Computed values

Br2 Cl4 Cs2 Tc1 in C2/m, #12 by r2SCAN+rVV10 -> effective mass of holes in the c direction 5.1 m₀, hole eff. mass (b direction) 5.1 m₀, hole effective mass along a 23 m₀
Hf1 S8 Tl3 Y3 in R-3m, #166 by r2SCAN+rVV10 -> hole effective mass mh* in the (001) plane 0.82 m₀, effective mass of holes in the c direction 0.21 m₀